DFT results

At the MS0 level, a nanosheet of Sn₂HfS₆ (in the Sn₂PtS₆ lattice) shows an ionization energy of 6.93 eV.

According to r2SCAN+rVV10, the (01-12) surface of delafossite CuInO2 (R-3m) has a surface ionization energy of 4.93 eV.

According to HISS, a (110) slab of rocksalt strontium monosulfide (Fm-3m) (film thickness 10.6 Å) has a surface ionization energy of 4.90 eV.

According to HSE06, a (11-1) slab of monoclinic Ca₂NbMoO₆ (C2/m) (O termination above NbMoO₂, from the bulk band edges) has a surface ionization energy of 4.14 eV.

At the HSE06 level, the (20-1) surface of La4N2Se2S (C2/m) (ending in half a plane of S over La, from the bulk band edges) shows a surface ionization energy of 5.07 eV.

According to HSE06, a (11-1) slab of alpha-zinc pyrovanadate (C2/c) (O termination above O and ZnO, from the bulk band edges) has a surface ionization energy of 8.20 eV.

At the r2SCAN+rVV10 level, a (010) slab of monoclinic AgAlTeS (Cc) shows a surface ionization energy of 5.68 eV.

According to HSE06, a (011) slab of monoclinic Cs₂Na₃TlO₄ (P2₁/c) (O termination above Na, from the bulk band edges) has a surface ionization energy of 3.97 eV.